LiTl2SnI5 [Cmc21, no. 36] by r2SCAN+rVV10 => field gradient Vzz (Li) 0.075 ×10²¹ V/m², field gradient's asymmetry (Li) 0.21, quadrupole coupling size (Li) 0.073 MHz, highest NQR line (Li) 0.037 MHz, field gradient Vzz (Sn) -2.85 ×10²¹ V/m², field gradient's asymmetry (Sn) 0.45
Sr2Pt4In3Ga [P-4m2, no. 115] by r2SCAN => field gradient Vzz (Sr) -0.44 ×10²¹ V/m², field gradient's asymmetry (Sr) 0.19, quadrupole coupling size (Sr) 3.28 MHz, highest NQR line (Sr) 0.545 MHz, field gradient Vzz (Ga) 2.76 ×10²¹ V/m², field gradient's asymmetry (Ga) 0.00
C13H11NSSe [P-1, no. 2] by r2SCAN+rVV10 => field gradient Vzz (N) -9.34 ×10²¹ V/m², field gradient's asymmetry (N) 0.30, quadrupole coupling size (N) 4.61 MHz, highest NQR line (N) 3.81 MHz, field gradient Vzz (Se) -65.1 ×10²¹ V/m², field gradient's asymmetry (Se) 0.45
Y3Os4Ge13 [Pm-3n, no. 223] by r2SCAN => field gradient Vzz (Y) 9.67 ×10²¹ V/m², field gradient's asymmetry (Y) 0.00
Tl3Pu2VS6 [C2/m, no. 12] by r2SCAN => field gradient Vzz (V) -2.92 ×10²¹ V/m², field gradient's asymmetry (V) 0.23, quadrupole coupling size (V) 3.67 MHz, highest NQR line (V) 0.782 MHz
UWB4 [Cmmm] by r2SCAN => field gradient Vzz (W) 9.30 ×10²¹ V/m², field gradient's asymmetry (W) 0.78
K2SiS3 [P-1] by r2SCAN+rVV10 => field gradient Vzz (Si) -3.58 ×10²¹ V/m², field gradient's asymmetry (Si) 0.76
Cs2N2Br [C2/m, no. 12] by r2SCAN+rVV10 => field gradient Vzz (Cs) 4.13 ×10²¹ V/m², field gradient's asymmetry (Cs) 0.91, quadrupole coupling size (Cs) 0.343 MHz, highest NQR line (Cs) 0.067 MHz, field gradient Vzz (N) 8.00 ×10²¹ V/m², field gradient's asymmetry (N) 0.43
Zr6VBi2 [P-62m, no. 189] by r2SCAN => field gradient Vzz (V) 2.77 ×10²¹ V/m², field gradient's asymmetry (V) 0.26, quadrupole coupling size (V) 3.48 MHz, highest NQR line (V) 0.741 MHz, field gradient Vzz (Bi) 4.38 ×10²¹ V/m², field gradient's asymmetry (Bi) 0.48
Mg2Ag5Zn2 [P-6m2, no. 187] by r2SCAN => field gradient Vzz (Zn) 2.61 ×10²¹ V/m², field gradient's asymmetry (Zn) 0.03, quadrupole coupling size (Zn) 7.70 MHz, highest NQR line (Zn) 2.31 MHz
K2LaCl5 [Pnma, no. 62] by r2SCAN+rVV10 => field gradient Vzz (K) 0.91 ×10²¹ V/m², field gradient's asymmetry (K) 0.89, quadrupole coupling size (K) 1.32 MHz, highest NQR line (K) 0.742 MHz, field gradient Vzz (La) -6.47 ×10²¹ V/m², field gradient's asymmetry (La) 0.79
SnF3 [Fm-3m] by r2SCAN => field gradient Vzz (F) 13.8 ×10²¹ V/m², field gradient's asymmetry (F) 0.00
TiIr5Al4 [P4/mmm, no. 123] by r2SCAN => field gradient Vzz (Ti) -0.58 ×10²¹ V/m², field gradient's asymmetry (Ti) 0.00, quadrupole coupling size (Ti) 3.49 MHz, highest NQR line (Ti) 0.747 MHz
Cr4SnTe8 [R-3m, no. 166] by r2SCAN+rVV10 => field gradient Vzz (Sn) -5.72 ×10²¹ V/m², field gradient's asymmetry (Sn) 0.00
BaNi(SeO3)2 [C2/c, no. 15] by r2SCAN+U => field gradient Vzz (Ba) -7.38 ×10²¹ V/m², field gradient's asymmetry (Ba) 0.02, quadrupole coupling size (Ba) 42.1 MHz, highest NQR line (Ba) 21.0 MHz, field gradient Vzz (Ni) 15.8 ×10²¹ V/m², field gradient's asymmetry (Ni) 0.14
Y2RhPtSi4 [Amm2] by r2SCAN => field gradient Vzz (Rh) 1.05 ×10²¹ V/m²